Simulation summary

Within PET-MAD-S 1.6+D3(BJ) (machine-learned potential), monoclinic C6H10Br2N2Pt [P2_1/c] is found to have a cell volume V (Z = 4) of 975.0 Å³ and a volume per atom of 11.61 Å³. monoclinic Ge3AsP2 [C2/m] was studied in rVV10, where its volume of the conventional unit cell (24 atoms) equals 551.8 Å³. L12 MnPt3 was studied in r²SCAN, where its unit cell volume equals 59.72 Å³ and its number of formula units Z equals 1. cubic Li2InPb [Fm-3m] was studied in MACE-MPA-0 (machine-learned potential), where its cell volume V equals 344.2 Å³ and its number of formula units Z equals 4. Within rev-vdW-DF2, trigonal WMoSeS3 [P3m1] is found to have a unit cell volume of 111.2 Å³ and a number of atoms in the cell of 6. frankdicksonite (BaF2) was studied in r2SCAN+rVV10, where its unit cell volume (Z = 4) equals 234.1 Å³. Within MACE-MPA-0 (machine-learned potential), orthorhombic NbWB2 [Amm2] is found to have a conventional cell volume (8 atoms) of 87.64 Å³. tetragonal AgF [I4/mmm] was studied in r²SCAN, where its unit cell volume equals 123.4 Å³ and its number of formula units Z equals 4. monoclinic Na2LaBiTe3S [Pm] was studied in LDA, where its conventional cell volume (8 atoms) equals 235.6 Å³. Within GFN1-xTB (tight binding), NbWS4 [P-6m2] is found to have a cell volume V (6 atoms) of 100.8 Å³ and a volume per atom of 16.80 Å³. orthorhombic Zr2PtPdAlGa [Amm2] was studied in GGA-PBEsol, where its conventional cell volume equals 200.8 Å³ and its number of atoms in the cell equals 12. cubic Sr3PbO4 [Pm-3m] was studied in r²SCAN, where its unit cell volume (8 atoms) equals 138.1 Å³. Within r²SCAN, trigonal FrPtIO6 [P312] is found to have a unit cell volume (Z = 1) of 164.3 Å³. HP-Bi2O3 was studied in GGA-PBEsol, where its cell volume V equals 307.9 Å³, its number of atoms in the cell equals 20 and its volume per atom equals 15.40 Å³. tetragonal Ba4SbTe2Cl [I4/mmm] was studied in MACE-MPA-0 (machine-learned potential), where its cell volume V (Z = 2) equals 689.0 Å³. CaMnTe2O8 [C2/m] was studied in r2SCAN0, where its unit cell volume equals 330.8 Å³ and its number of formula units Z equals 2. Within r²SCAN, orthorhombic CaPdP [Amm2] is found to have a cell volume V (6 atoms) of 119.2 Å³. Within r²SCAN, tetragonal Hf7TiO16 [P-42m] is found to have a volume of the unit cell of 262.8 Å³ and a number of formula units Z of 1. tetragonal W2MoO9 [P4/mmm] was studied in r²SCAN, where its cell volume V equals 165.0 Å³ and its number of formula units Z equals 1. Within r²SCAN, tetragonal HgZnSi2P4 [I-4] is found to have a cell volume V of 320.0 Å³ and a number of formula units Z of 2. matlockite-type PbIF was studied in HSE, where its unit-cell volume equals 174.9 Å³ and its number of formula units Z equals 2. BeAl2SiN4 [I-42m] was studied in OFR2, where its unit cell volume (Z = 2) equals 151.6 Å³ and its volume per atom equals 9.478 Å³. Within r2SCAN+U, tetragonal Ba2Ti2O5 [P4/mmm] is found to have a cell volume of 130.0 Å³ and a number of formula units Z of 1. trigonal Mg3CdZn2Se6 [P3m1] was studied in GGA-PBEsol, where its volume of the unit cell equals 302.8 Å³ and its number of atoms in the cell equals 12. ZrGeO4 [F222] was studied in rigid-ion Morse (force field) (remark: doubtful: it relaxed to a cell whose proportions differ from the given one's by over 8%), where its volume of the unit cell equals 295.7 Å³, its number of atoms in the cell equals 24 and its volume per atom equals 12.32 Å³. Within HSE, monoclinic Sn4PbSeTe4 [Cm] is found to have a cell volume V of 641.5 Å³ and a number of formula units Z of 2. Within LDA, SrAg2PbCl6 [R-3] is found to have a volume of the unit cell (hexagonal axes, Z = 3) of 768.9 Å³. monoclinic Ag3Al2GaO6 [C2/m] was studied in r²SCAN, where its conventional cell volume (24 atoms) equals 271.8 Å³. Within r²SCAN, tetragonal Pt5CuP [P4/mmm] is found to have a unit cell volume (7 atoms) of 103.9 Å³. Within SCAN+rVV10, tetragonal In5GaP6 [P-4m2] (remark: doubtful: the cell isn't fully relaxed) is found to have a cell volume V (Z = 1) of 293.4 Å³ and a volume per atom of 24.45 Å³. Within LDA, rhombohedral Zr2N2ClBr [R3m] is found to have a conventional cell volume (hexagonal axes) of 311.2 Å³, a number of formula units Z of 3 and a volume per atom of 17.29 Å³. Within PET-OMat-S (machine-learned potential), tetragonal ZrZn2Si [P4/mmm] is found to have a unit cell volume (4 atoms) of 64.55 Å³.